Calculated properties

BaPt2O6 (#162) by r2SCAN meta-GGA => M_tot per f.u. 0.00 Bohr magnetons
CsLa2CuTe4 (#63) by r2SCAN meta-GGA => M_tot per f.u. 0.00 Bohr magnetons
CaRu3SnGe (#187) by mBEEF (remark: another spin order may be lower) => M_tot per f.u. 2.06 Bohr magnetons
Ba2Ni9B6 (R-3c) by r2SCAN meta-GGA => M_tot per f.u. 0.00 Bohr magnetons
CaNiAs (#109) by r2SCAN+rVV10 => M_tot per f.u. 0.00 Bohr magnetons
CoNiFe14N4 (#139) by HSE06 hybrid DFT (remark: another spin order may be lower) => M_tot per f.u. 42.04 Bohr magnetons
MoNi14Ga (#123) by r2SCAN meta-GGA => M_tot per f.u. 6.23 Bohr magnetons
V2Se3 (#148) by PBEsol+SOC (remark: doubtful: the run may have ended in a false, metastable or unconverged electronic or spin state; another spin order may be lower) => M_tot per f.u. 0.98 Bohr magnetons
YAl3Se6 (#11) by r2SCAN+rVV10 => M_tot per f.u. 0.00 Bohr magnetons
AlGe4 (#166) by r2SCAN meta-GGA => M_tot per f.u. 0.00 Bohr magnetons
InTeCl (#198) by r2SCAN+rVV10 => M_tot per f.u. 0.00 Bohr magnetons
NiFe (Pmm2) by DFT (PBE) (remark: another spin order may be lower) => M_tot per f.u. 3.22 Bohr magnetons
VBGe2 (R3m) by DFT (PBE) (remark: another spin order may be lower) => M_tot per f.u. 3.17 Bohr magnetons
RbLiBeF4 (#33) by r2SCAN meta-GGA => M_tot per f.u. 0.00 Bohr magnetons
ThNbO4F (Pnma) by r2SCAN meta-GGA => M_tot per f.u. 0.00 Bohr magnetons
Ba2NiWO6 (#225) by r2SCAN+U => M_tot per f.u. 0.00 Bohr magnetons
Mo2O2(PO4)(P2O7) (#9) by r2SCAN+U => M_tot per f.u. 1.00 Bohr magnetons
ScAlP2 (#25) by r2SCAN+rVV10 => M_tot per f.u. 0.00 Bohr magnetons
CaRuGe (#129) by DFT (PBEsol) => M_tot per f.u. 0.00 Bohr magnetons
Cu2FeHfS4 (Pc) by r2SCAN meta-GGA => M_tot per f.u. 0.00 Bohr magnetons
Li13Cr5O18 (C2/c) by r2SCAN+U (remark: the magnetic order is undecided) => M_tot per f.u. 7.00 Bohr magnetons
RbPrS2 (#166) by mBEEF (remark: other calculations of this phase find no net moment) => M_tot per f.u. 2.0 Bohr magnetons
KLa4Te5 (#166) by r2SCAN+rVV10 => M_tot per f.u. 0.00 Bohr magnetons
Pd2CuAl4 (P4/mmm) by r2SCAN+rVV10 => M_tot per f.u. 0.00 Bohr magnetons